Simulation summary

Q: What does r2SCAN+rVV10 give for monoclinic Tl₂MoO₄ (thallium(I) molybdate) [#5]?
A: The Fröhlich polaron coupling constant α_h of valence-band holes is 4.67, the E_b of the large hole polaron is 124.5 meV, the effective mass of the large hole polaron is 4.109 m_e, the zero-frequency permittivity ε(0) used in polaron modelling is 17.6 and the ⟨ħω_LO⟩ is 25 meV.